When the potassium plutonium tin selenide K₃Pu₃SnSe₈ (space group R3̄m) is calculated with r2SCAN+rVV10, the absolute local spin moment on Pu including SOC is 4.52 Bohr magnetons and the net μ_spin (SOC) is 14.00 μB per formula unit.
When TiTa2Nb (space group Fm-3m) is calculated with DFT-r2SCAN, the absolute local spin moment on Ti including SOC is 0.73 Bohr magnetons, the absolute local spin moment on Ta including SOC is 0.17 Bohr magnetons, the absolute local spin moment on Nb including SOC is 0.20 Bohr magnetons and the net μ_spin (SOC) is 1.24 μB per formula unit.